crystal; symmetry; method; visible transmittance T_vis at a film thickness of 10 nm [%]; spectral extent of optical hyperbolicity [eV]; mean interband ε″ (800–2500 nm)
trigonal Gd2HfN3; P-3m1, No. 164; DFT-r2SCAN; 86; 0.00; 11
tetragonal Ba4Bi3O10; I4/mmm, No. 139; DFT-r2SCAN; 96; 0.27; 4.8